Ni$_{5}$Ir in P-62m, #189 was studied in DFT (PBEsol), where its EPC constant λ for minority-spin electrons equals 0.59 and its transport e-ph coupling strength of minority-spin electrons equals 0.65. BaNiGe in Pnma, #62 was studied in r2SCAN meta-GGA, where its λ$_{e}$-ph equals 0.52, its share of the total EPC constant due to the three lowest-frequency phonon branches equals 11 %, its superconducting critical temperature T$_{c}$ equals 1.0 K, its T$_{c}$^aniso equals 1.5 K, its Tc (McMillan) equals 1.1 K and its critical temperature T$_{c}$ estimated with the Allen–Dynes equation equals 1.2 K. Within r2SCAN meta-GGA, ZrTi$_{2}$Ni$_{9}$ in R-3m, #166 is found to have a λ$_{e}$-ph of 0.08, a share of the total EPC constant due to the three lowest-frequency phonon branches of 15 %, a superconducting critical temperature T$_{c}$ of 0.00 K, a T$_{c}$^aniso of 0.00 K, a phonon-enhanced Sommerfeld coefficient of 7.4 mJ/(K² mol of formula units) and a N(E$_{F}$) for both spins of 0.24 per eV per atom. Within PBEsol+SOC, PdAu$_{2}$Zn$_{2}$ in R-3m, #166 is found to have a λ$_{e}$-ph of 0.28, a share of the total EPC constant due to the three lowest-frequency phonon branches of 55 %, a superconducting critical temperature T$_{c}$ of 0.00 K, a T$_{c}$^aniso of 0.00 K, a phonon-enhanced Sommerfeld coefficient of 3.1 mJ/(K² mol of formula units) and a N(E$_{F}$) for both spins of 0.21 per eV per atom. LaNi$_{2}$AsN in Cmcm, #63 was studied in r2SCAN meta-GGA, where its λ$_{e}$-ph equals 0.33, its share of the total EPC constant due to the three lowest-frequency phonon branches equals 12 %, its superconducting critical temperature T$_{c}$ equals 0.00 K, its T$_{c}$^aniso equals 0.00 K, its phonon-enhanced Sommerfeld coefficient equals 11 mJ/(K² mol of formula units) and its N(E$_{F}$) for both spins equals 0.72 per eV per atom. NiIr$_{2}$ in Immm, #71 was studied in PBEsol+SOC, where its λ$_{e}$-ph equals 0.34, its share of the total EPC constant due to the three lowest-frequency phonon branches equals 41 %, its superconducting critical temperature T$_{c}$ equals 0.00 K, its T$_{c}$^aniso equals 0.00 K, its phonon-enhanced Sommerfeld coefficient equals 9.6 mJ/(K² mol of formula units) and its N(E$_{F}$) for both spins equals 1.02 per eV per atom. Within r2SCAN meta-GGA, Sc$_{8}$N$_{5}$ in R-3m, #166 is found to have a λ$_{e}$-ph of 0.32, a share of the total EPC constant due to the three lowest-frequency phonon branches of 14 %, a superconducting critical temperature T$_{c}$ of 0.00 K, a T$_{c}$^aniso of 0.15 K, a phonon-enhanced Sommerfeld coefficient of 20 mJ/(K² mol of formula units) and a N(E$_{F}$) for both spins of 0.49 per eV per atom. Within r2SCAN meta-GGA, LaNi2In in Pmma is found to have a λ$_{e}$-ph of 0.39, a share of the total EPC constant due to the three lowest-frequency phonon branches of 31 %, a superconducting critical temperature T$_{c}$ of 0.15 K, a T$_{c}$^aniso of 0.21 K, a Tc (McMillan) of 0.18 K and a critical temperature T$_{c}$ estimated with the Allen–Dynes equation of 0.18 K.